Computed values

formula & symmetry & method & result \\
\hline
Tl2BaSnTe4 & I-42m, No. 121 & r²SCAN+rVV10 & hole effective mass m_h* in the (001) plane 0.31 mₑ; hole effective mass along c 2.4 mₑ \\
NaZnRhF6 & P-31c, No. 163 & DFT (r2SCAN) & hole effective mass m_h* in the (001) plane 26 mₑ \\
Ba4P2O & I4/mmm, No. 139 & r²SCAN+rVV10 & hole effective mass m_h* in the (001) plane 0.42 mₑ; hole effective mass along c 1.5 mₑ \\
C13H8CuF3N2Se & C2/m & r²SCAN+rVV10 & b-axis hole effective mass 29 mₑ; m_h* (∥ a) 49 mₑ \\
KMgAuTe2 & Cmme, No. 67 & r²SCAN+rVV10 & hole effective mass along c 0.86 mₑ; b-axis hole effective mass 1.3 mₑ; m_h* (∥ a) 1.8 mₑ \\
TlInAs2O7 & P-1 & DFT (r2SCAN) & hole effective mass at 15° from the normal to the bc plane 5.7 mₑ; effective mass of holes at an angle of 15° to [01−1] 11 mₑ; effective mass of holes at an angle of 15° to [011] 26 mₑ \\
BaCo(SeO4)2 & R-3, No. 148 & r²SCAN+U & hole effective mass m_h* in the (001) plane 4.0 mₑ \\
CsCaBiO3 & P21/m, No. 11 & r²SCAN+rVV10 & b-axis hole effective mass 0.35 mₑ \\
TmP5O14 & C2/c & DFT (r2SCAN) & hole effective mass along c 3.6 mₑ; m_h* (∥ a) 11 mₑ; b-axis hole effective mass 14 mₑ \\
TlBeMnS3 & Cmcm, No. 63 & DFT (r2SCAN) & hole effective mass along c 0.70 mₑ; m_h* (∥ a) 1.7 mₑ; b-axis hole effective mass 13 mₑ \\
γ-MgH2 & Pbcn & DFT (r2SCAN) & m_h* (∥ a) 0.92 mₑ; b-axis hole effective mass 1.0 mₑ; hole effective mass along c 2.1 mₑ \\
CoU2F10·8H2O & P21/c, No. 14 & r²SCAN+U+rVV10 & hole effective mass along c 27 mₑ \\
Rb3AgS2 & R-3c, No. 167 & r²SCAN+rVV10 & hole effective mass m_h* in the (001) plane 11 mₑ; hole effective mass along c 12 mₑ \\
C9H12CuN4O4 & P-1 & r²SCAN+rVV10 & effective mass of holes at an angle of 8° to [01−1] 26 mₑ \\
Na2PbMnBr6 & R3 & r²SCAN+U+rVV10 & hole effective mass m_h* in the (001) plane 2.8 mₑ; hole effective mass along c 2.8 mₑ \\
Cs2Cu(CO3)2 & Fdd2, No. 43 & DFT (r2SCAN) & m_h* (∥ a) 5.2 mₑ; b-axis hole effective mass 5.3 mₑ; hole effective mass along c 19 mₑ \\
CdZnTiO4 & Cmcm, No. 63 & DFT (r2SCAN) & m_h* (∥ a) 1.1 mₑ; hole effective mass along c 2.2 mₑ; b-axis hole effective mass 3.0 mₑ \\
Ac2GeI2 & P-3m1, No. 164 & r²SCAN+rVV10 & hole effective mass m_h* in the (001) plane 0.63 mₑ; hole effective mass along c 26 mₑ \\
CuMgCl3 & P21/m, No. 11 & r²SCAN+rVV10 & b-axis hole effective mass 1.6 mₑ; m_h* (∥ a) 3.8 mₑ \\
MgCoF5 & C2/c, No. 15 & r²SCAN+U & b-axis hole effective mass 7.3 mₑ; hole effective mass m_h* at 2° from [100] 10 mₑ \\
AlSn4Sb5 & R3m, No. 160 & r²SCAN+rVV10 & hole effective mass m_h* in the (001) plane 1.2 mₑ; hole effective mass along c 0.14 mₑ \\
V4O5F7 & P1, No. 1 & r²SCAN+U & m_h at 4° to [001] 6.7 mₑ; effective mass of holes at an angle of 5° to [1−10] 34 mₑ \\
VN3S2Cl2 & P-1, No. 2 & r²SCAN+rVV10 & effective mass of holes at an angle of 7° to [011] 2.7 mₑ; effective mass of holes at an angle of 21° to [1−11] 5.4 mₑ; effective mass of holes at an angle of 19° to [11−1] 7.2 mₑ \\
BaMoF6 & P-1, No. 2 & r²SCAN+U & effective mass of holes at an angle of 21° to [111] 16 mₑ; effective mass of holes at an angle of 15° to [10−1] 21 mₑ; hole effective mass at 19° from the b axis 48 mₑ \\